YAG (Y3Al5O12) (space group Ia-3d) by r²SCAN+U ΔSCF, scaled to measurement → lowest Ce³⁺ 4f–5d absorption energy 2.66 eV, Ce³⁺ 5d–4f emission energy 2.34 eV
CoPt<sub>12</sub>Ga<sub>3</sub> (space group P4/mmm) by r²SCAN with spin–orbit coupling → spin magnetisation 0.18 T
As2O2Se (space group I4/mmm) by SCAN → DOS within ~0.2 eV of E<sub>F</sub> 0.043 states/eV per atom
NiSi<sub>2</sub>(111) [Fm-3m] grown on RbBr(100) [Fm-3m] by r²SCAN+rVV10 (remark: this method failed a lab check: work of separation) → separation work 0.27 J m⁻²